Simulation summary

## Fr4FeGa3S8 [P1]
r2SCAN+rVV10 results
convex hull distance ΔE_hull: 24 meV per atom
volumetric mass density: 4.71 g/cm^3
SOC-corrected formation energy: -1.164 eV/atom

## NbNaKOF5 [Pna21, No. 33]
r2SCAN, for one domain at 0 K results
absolute c-axis piezoelectric strain coefficient d_33: 1.2 pC/N

## YPtSbO6 [P312]
GGA-PBEsol results
formation enthalpy: -1.8 eV/atom

## Ba3Bi2Se6 [C2/m]
HSE06 results
calculated electronic band gap: 1.6 eV

## AgCuGa2O4 [P-6m2], Si on Ga's site
r2SCAN with HSE06 band edges results
(+/0) CTL above the VBM: 1.58 eV
(+/0) CTL below the CBM: 0.06 eV

## La6Co3Ga [P21/m]
r²SCAN results
La–Co nearest-neighbor distance: 2.58 Å
La–Ga nearest-neighbor distance: 3.19 Å

## zinc-blende CdTe [F-43m], Cd vacancy
r2SCAN+rVV10 with HSE06 band edges results
unpaired electron count at charge -1: 1
unpaired electron count at charge -2: 0.00

## GaInAg2O4 [P-3m1, No. 164], point defect Si_Ga, chemical potential limit: equilibrium with host decomposition phases
r2SCAN with HSE06 band edges results
charge-state +1 formation energy (E_F at the VB maximum): 0.75 eV
charge-state 0 formation energy (E_F at the VB maximum): 2.46 eV

## quartz-type BPO4, holes in the valence band
r2SCAN + SOC results
maximum power factor per unit relaxation time (PF/τ) at 300 K: 20 ×10¹⁰ W/(m K² s)

## LuAgCs2Cl6 [Fm-3m, No. 225]
r2SCAN+rVV10 shifted to the HSE06 gap results
direct absorption onset at α = 10 μm⁻¹: 6.10 eV
direct contribution to the absorption coefficient at 589 nm: 0.00 per μm
ideal solar cell efficiency η (thickness L = 0.5 μm, direct absorption): 0.0 %

## Zn4Pt3Mg2 [C2/m, No. 12]
r²SCAN results
DOS at the Fermi level: 0.29 per eV per atom

## Ni15NbSb4 [P4/mmm, No. 123]
r²SCAN results
number of 5p electrons per antimony atom in filled states: 3.6
mean energy of the filled antimony 5p states measured from the Fermi level: -5.43 eV